DFT results

Calculations on interstitial H in Cs4PdTe2Br2 (Cmmm) with r²SCAN+rVV10, against HSE06's band edges yield a formation energy of interstitial H⁺ at the valence-band top of 1.09 eV.